r2SCAN+rVV10 predicts that As1 La3 Te2 (Immm) has a DOS at EF with SOC of 0.49 per eV per atom. r2SCAN meta-GGA predicts that Co1 Pt14 W1 (P4/mmm) has a DOS at EF with SOC of 0.95 per eV per atom and an E_coh with spin-orbit coupling of 5.39 eV atom⁻¹. r2SCAN meta-GGA gives Hf3O (R-3c) a DOS at EF with SOC of 0.25 per eV per atom and an E_coh with spin-orbit coupling of 6.68 eV atom⁻¹. r2SCAN meta-GGA predicts that Ni3 Sn2 Sr1 (C2/m) has a DOS at EF with SOC of 0.61 per eV per atom. r2SCAN meta-GGA predicts that A15 Mo₃Os has a DOS at EF with SOC of 0.94 per eV per atom. r2SCAN meta-GGA predicts that Au5 In4 Sn1 (I4/m) has a DOS at EF with SOC of 0.35 per eV per atom. r2SCAN meta-GGA gives Hf1 Ni4 Pd1 (F4̄3m) a DOS at EF with SOC of 0.81 per eV per atom. r2SCAN meta-GGA gives GdPdAuSi2 (I-4m2) a DOS at EF with SOC of 0.30 per eV per atom.